Calculated properties

## Ta6Nb5 [C2/m]
DFT-PBEsol results
cell volume (Z = 2): 387.4 Å³

## nickel zinc telluride Ni₇Zn₂Te [No. 129]
DFT-PBE results
cell volume (Z = 2): 275.6 Å³

## ordered ZrSiTe₀.₅Se₀.₅ [No. 99]
DFT-r2SCAN results
cell volume: 126.6 Å³
number of atoms in the cell: 6

## intermetallic Au₂Ni₃Sn₂ [No. 12]
DFT-PBE results
cell volume (Z = 2): 244.7 Å³
volume per atom: 17.48 Å³

## intermetallic Mg₂Pd₆Pt [No. 136]
DFT-r2SCAN results
cell volume (18 atoms): 273.2 Å³
volume per atom: 15.18 Å³

## ZrSn2O6 [P-31m]
MACE-MPA-0 (machine-learned potential) results
cell volume: 114.4 Å³
number of atoms in the cell: 9

## LiPaGeS₄ [No. 74]
DFT-r2SCAN results
cell volume (28 atoms): 678.2 Å³

## MgCdSSe [No. 156]
PET-OMAD-S (machine-learned potential) results
cell volume: 101.4 Å³
number of formula units Z: 1

## intermetallic NbRe [No. 65]
DFT-PBEsol results
cell volume (4 atoms): 63.25 Å³

## hafnium platinum sulfide HfPtS₄ [No. 109]
PET-MAD-S 1.6 (machine-learned potential) results
cell volume (24 atoms): 491.2 Å³

## magnesium silicon nitride [No. 156]
PET-OMat-S+D3(BJ) (machine-learned potential) results
cell volume (Z = 1): 43.18 Å³

## In₄AlP₄As [No. 44]
MACE-MPA-0 (machine-learned potential) results
cell volume: 518.3 Å³
number of formula units Z: 2

## BaCaOS [No. 186]
PBEsol+U results
cell volume: 200.7 Å³
number of atoms in the cell: 8

## manganese aluminum silicide Mn₄Al₁₃Si₄ [No. 216]
DFT-r2SCAN results
cell volume: 1246 Å³
number of formula units Z: 4

## hafnium zirconium tin sulfide Hf₂ZrSnS₈ [No. 12]
PET-MAD-S 1.6+D3(BJ) (machine-learned potential) results
cell volume: 543.7 Å³
number of atoms in the cell: 24

## FeOCl-type zirconium nitride iodide
rev-vdW-DF2 results
cell volume (Z = 2): 145.6 Å³
volume per atom: 24.27 Å³

## LiVTe3O12 [P2]
PBE+U results
cell volume: 214.9 Å³
number of formula units Z: 1

## monoclinic HfO2 [P21/c]
DFT-HSE06 results
cell volume: 136.3 Å³
number of formula units Z: 4

## intermetallic SrZnSn₂ [No. 63]
DFT-r2SCAN results
cell volume: 438.7 Å³
number of atoms in the cell: 16

## wurtzite-stannite ZnCu₂SiS₄
DFT-PBEsol results
cell volume (Z = 2): 280.6 Å³

## spinel MgGa2O4 [Fd-3m]
DFT-PBE results
cell volume (56 atoms): 603.3 Å³

## K2Ca(CO3)2 [R-3m]
PBEsol, at 300 K with vibrations, on the crystal relaxed again in that results
cell volume (hexagonal axes): 462.0 Å³
number of atoms in the cell: 33

## intermetallic Ti₃Co₃RuAl [No. 20]
DFT-PBEsol results
cell volume (Z = 4): 409.7 Å³
volume per atom: 12.80 Å³

## sodium thallium oxide NaTlO₂ [No. 166]
r2SCAN+rVV10 results
cell volume (hexagonal axes): 158.8 Å³
number of formula units Z: 3

## Cs2RbAgF4 [Immm]
DFT-r2SCAN results
cell volume: 367.7 Å³
number of atoms in the cell: 16

## BaAuZnIn [R3m]
PET-OMAD-S (machine-learned potential) results
cell volume (hexagonal axes): 323.4 Å³
number of atoms in the cell: 12

## dizirconium silicide [No. 140]
DFT-r2SCAN results
cell volume (12 atoms): 232.8 Å³

## intermetallic ScTiPt₂ [No. 225]
r2SCAN+rVV10 results
cell volume (16 atoms): 265.0 Å³
volume per atom: 16.56 Å³

## cadmium mercury sulfide Cd₂Hg₃S₅ [No. 160]
HISS results
cell volume (hexagonal axes): 757.9 Å³
number of formula units Z: 3
volume per atom: 25.26 Å³

## strontium rhodium silicide SrRh₆Si₄ [No. 187]
DFT-r2SCAN results
cell volume (11 atoms): 161.7 Å³

## ZrWGeS₆ [No. 156]
rVV10 results
cell volume: 184.5 Å³
number of atoms in the cell: 9
volume per atom: 20.50 Å³

## PbReO₄I [No. 31]
DFT-r2SCAN results
cell volume (14 atoms): 286.3 Å³